Computed values

SnPb₃Se₃Te [No. 160] by MACE-MPA-0 (machine-learned potential) => volume of the unit cell (hexagonal axes) 804.4 Å³, number of formula units Z 3
Rh2FeSn [I4/mmm] by OFR2 => volume of the unit cell 117.8 Å³, number of atoms in the cell 8
ErSmTi₂Fe₂₂ [No. 8] by PBE => volume of the unit cell (52 atoms) 677.0 Å³
ScZrAu₆ [No. 25] by r²SCAN => volume of the unit cell 144.9 Å³, number of atoms in the cell 8
Ga₆B [No. 12] by r²SCAN => volume of the unit cell (112 atoms) 1954 Å³
Ga₂Al₃As₄Sb [No. 160] by PET-OMat-S+D3(BJ) (machine-learned potential) => volume of the unit cell (hexagonal axes) 721.9 Å³, number of formula units Z 3, volume per atom 24.06 Å³
GaSc3N4 [Imma] by PET-OMat-S (machine-learned potential) => volume of the unit cell 358.0 Å³, number of formula units Z 4
Hg7Se5Te2 [R-3m] by r2SCAN+rVV10 => volume of the unit cell (hexagonal axes, 42 atoms) 1026 Å³, volume per atom 24.43 Å³
Al₄SiGe₃P₄ [No. 8] by r²SCAN => volume of the unit cell 508.5 Å³, number of formula units Z 2
Sc₉Bi₃C₂N [No. 164] by HSE06 => volume of the unit cell (Z = 1) 278.2 Å³
Gd₂CuO₄ [No. 139] by r²SCAN => volume of the unit cell 178.6 Å³, number of atoms in the cell 14
ScCuP2 [P4/nmm] by MACE-MPA-0 (machine-learned potential) => volume of the unit cell (Z = 2) 120.3 Å³
K₂NaLaF₆ [No. 87] by MS1 => volume of the unit cell (20 atoms) 361.1 Å³, volume per atom 18.05 Å³
RbNp₃O₉ [No. 6] by r²SCAN => volume of the unit cell 230.2 Å³, number of atoms in the cell 13, volume per atom 17.71 Å³
Na₄H₄TeS₃ [No. 1] by r²SCAN => volume of the unit cell (12 atoms) 219.3 Å³
Li2Tl [Cmcm] by r²SCAN => volume of the unit cell 227.4 Å³, number of atoms in the cell 12, volume per atom 18.95 Å³